compound & symmetry & method & plasma frequency [eV] & rms Fermi velocity [×10⁵ m/s] & resistivity times mean free path [×10⁻¹⁶ Ω m²] & lowest plasma frequency [eV] & highest plasma frequency [eV] & resistivity times mean free path along best axis [×10⁻¹⁶ Ω m²] \\
\hline
Sn$_{3}$Pt$_{4}$MgBa$_{2}$ & P-4m2 & r2SCAN meta-GGA & 4.00 & 5.00 & 16.8 & 3.24 & 4.33 & 14.2 \\
CeRh3B2 & P6/mmm & r2SCAN meta-GGA & 4.39 & 4.52 & 12.2 & 2.75 & 6.53 & 5.66 \\
Mg3Ga3Al & C2/m & r2SCAN meta-GGA & 4.95 & 8.31 & 17.5 & 3.65 & 5.94 & 13.0 \\
Ni14PtCu & Amm2 & r2SCAN meta-GGA & 5.13 & 3.18 & 8.51 & 4.77 & 5.33 & 7.98 \\